DFT results

crystal & space group & system & theory & remark & result \\
\hline
alpha-pentatantalum trisilicide & No. 140 & 600 K & r²SCAN & metallic, and in good metals electrons carry most of the heat; by r2SCAN, their part is 9.9 W/(m K) at 300 K; the lattice part leaves out scattering by electrons, so may be too high & lattice thermal conductivity κ$_L$ in the a direction 6.0 W/mK; κ$_L$ along b 6.0 W/mK; phonon thermal conductivity parallel to c 5.5 W/mK \\
film of cubic HgF$_2$(110) on cubic SrTiO$_3$(110) & - & - & r2SCAN+rVV10 & - & ideal work of separation (W$_{sep}$) 1.83 J/m²; shortest interatomic distance across the interface 1.99 angstrom \\